First-principles data

AlIn4PAs4 (space group No. 44) / AM05 / volume of the conventional unit cell (20 atoms): 532.2 Å³
CdPt (space group No. 129) / r2SCAN+SOC / volume of the conventional unit cell (4 atoms): 70.11 Å³ / volume per atom: 17.53 Å³
SnGeSi6 (space group No. 111) / PET-OMat-S (machine-learned potential) / cell volume V: 179.7 Å³ / number of formula units Z: 1
IrRhSb6 (space group No. 12) / r2SCAN+rVV10 / volume of the conventional unit cell (Z = 4): 800.3 Å³
Cr4AlB5 (space group Cmcm) / DFT-r2SCAN / unit cell volume (Z = 4): 347.2 Å³
YCuGe (space group P63/mmc) / DFT-r2SCAN / cell volume: 114.7 Å³ / number of atoms in the cell: 6 / volume per atom: 19.12 Å³
Al4AuSc5 (space group No. 123) / DFT-PBEsol / volume of the conventional unit cell (10 atoms): 188.2 Å³
NiMoTi2 (space group No. 225) / DFT-r2SCAN / unit cell volume (16 atoms): 229.9 Å³ / volume per atom: 14.37 Å³
MnFrAtO6 (space group No. 149) / r2SCAN+U / unit cell volume: 164.3 Å³ / number of formula units Z: 1
As (space group No. 166) / r2SCAN+D3(BJ) / cell volume V (hexagonal axes): 696.5 Å³ / number of atoms in the cell: 24 / volume per atom: 29.02 Å³
MnFePtCo (space group Pmmm) / DFT-PBEsol / conventional cell volume (Z = 1): 48.01 Å³ / volume per atom: 12.00 Å³
Al3InSb4 (space group No. 31) / HSE06+D3 / conventional cell volume (16 atoms): 469.0 Å³
Mg2ScWO6 (space group C2/m) / SevenNet-l3i5 (machine-learned potential) / cell volume V: 230.7 Å³ / number of formula units Z: 2
RbAlO2 (space group Pbca) / DFT-r2SCAN / cell volume (Z = 16): 986.2 Å³
α-Ge / DFT-r2SCAN / volume of the conventional unit cell (8 atoms): 182.8 Å³ / volume per atom: 22.85 Å³
Ta2SeS5 (space group No. 11) / vdW-DF3-opt2 / volume of the conventional unit cell (16 atoms): 307.5 Å³